Computed values

Task: estimate the DFT (r2SCAN) result for Cu₆ZnGa [P6̄m2, #187].
Answer: intraband plasma frequency Ωp 7.8 eV, rms Fermi velocity 1.01 ×10⁶ m/s, total density of states at EF (spin up + spin down) 0.27 per eV per atom, Eliashberg coupling constant λ 0.24, transport electron-phonon coupling constant 0.24 and energy below which phonons contribute 50% of the transport coupling constant λtr 16 meV

Task: estimate the DFT (r2SCAN) result for Sc₄As₃S [Cmmm, #65].
Answer: intraband plasma frequency Ωp 3.9 eV, rms Fermi velocity 0.70 ×10⁶ m/s, ħω_ln 25 meV, λ-weighted rms phonon frequency √⟨ω²⟩ 27 meV, electron-phonon coupling constant λ times mean square phonon energy 130 meV² and phonon energy at which the cumulative electron-phonon coupling λ(ω) reaches half its total 28 meV

Task: estimate the DFT (r2SCAN) result for KCu₄S₃ [P4/mmm, #123].
Answer: intraband plasma frequency Ωp 2.2 eV, rms Fermi velocity 0.28 ×10⁶ m/s, total density of states at EF (spin up + spin down) 0.42 per eV per atom, Eliashberg coupling constant λ 0.27, transport electron-phonon coupling constant 0.33 and energy below which phonons contribute 50% of the transport coupling constant λtr 10 meV

Q: What does PBEsol + SOC give for MoPd₂Au [P4/mmm, #123]?
A: The intraband plasma frequency Ωp is 6.2 eV, the rms Fermi velocity is 0.63 ×10⁶ m/s, the total density of states at EF (spin up + spin down) is 0.57 per eV per atom, the Eliashberg coupling constant λ is 0.37, the transport electron-phonon coupling constant is 0.49 and the energy below which phonons contribute 50% of the transport coupling constant λtr is 14 meV.

Task: estimate the PBEsol + SOC result for dihafnium nitride (Hf₂N) [P3̄m1, #164].
Answer: intraband plasma frequency Ωp 4.2 eV, rms Fermi velocity 0.33 ×10⁶ m/s, ħω_ln 17 meV, λ-weighted rms phonon frequency √⟨ω²⟩ 28 meV, electron-phonon coupling constant λ times mean square phonon energy 490 meV² and phonon energy at which the cumulative electron-phonon coupling λ(ω) reaches half its total 15 meV

Q: What does DFT (r2SCAN) give for SrMgIn3 [I-4m2]?
A: The plasma energy ħω_p along a is 4.8 eV and the Drude plasma energy ħω_p in the c direction is 3.1 eV.

Q: What does DFT (r2SCAN) give for LaCu₄P₃ [P4/nmm, #129]?
A: The intraband plasma frequency Ωp is 3.0 eV, the rms Fermi velocity is 0.59 ×10⁶ m/s, the ħω_ln is 17 meV, the λ-weighted rms phonon frequency √⟨ω²⟩ is 23 meV, the electron-phonon coupling constant λ times mean square phonon energy is 120 meV² and the phonon energy at which the cumulative electron-phonon coupling λ(ω) reaches half its total is 15 meV.

Q: What does DFT-PBEsol give for perovskite strontium chromite?
A: The Drude plasma frequency for carriers of each spin separately is 2.0 eV, the density of states at the Fermi level per spin is 0.22 per eV per atom, the electron-phonon coupling strength for carriers of either spin is 0.23 and the electron–phonon transport coupling constant λtr for carriers of either spin is 0.28.

Q: What does DFT (r2SCAN) give for PdAsSe [P213]?
A: The intraband plasma frequency Ωp is 3.6 eV, the rms Fermi velocity is 0.39 ×10⁶ m/s, the total density of states at EF (spin up + spin down) is 0.64 per eV per atom, the Eliashberg coupling constant λ is 0.49, the transport electron-phonon coupling constant is 0.49 and the energy below which phonons contribute 50% of the transport coupling constant λtr is 16 meV.

Task: estimate the PBEsol + SOC result for rock-salt YBi [Fm-3m].
Answer: intraband plasma frequency Ωp 2.7 eV, rms Fermi velocity 0.67 ×10⁶ m/s, ħω_ln 12 meV, λ-weighted rms phonon frequency √⟨ω²⟩ 14 meV, electron-phonon coupling constant λ times mean square phonon energy 29 meV² and phonon energy at which the cumulative electron-phonon coupling λ(ω) reaches half its total 17 meV

Q: What does DFT (r2SCAN) give for RhHf₂N₂ [I4/mmm, #139]?
A: The intraband plasma frequency Ωp is 5.3 eV, the rms Fermi velocity is 0.71 ×10⁶ m/s, the total density of states at EF (spin up + spin down) is 0.26 per eV per atom, the Eliashberg coupling constant λ is 0.35, the transport electron-phonon coupling constant is 0.46 and the energy below which phonons contribute 50% of the transport coupling constant λtr is 18 meV.

Task: estimate the PBEsol + SOC result for Ta₄C₃ [R3m, #160].
Answer: intraband plasma frequency Ωp 2.0 eV, rms Fermi velocity 0.30 ×10⁶ m/s, total density of states at EF (spin up + spin down) 0.21 per eV per atom, Eliashberg coupling constant λ 0.24, transport electron-phonon coupling constant 0.24 and energy below which phonons contribute 50% of the transport coupling constant λtr 19 meV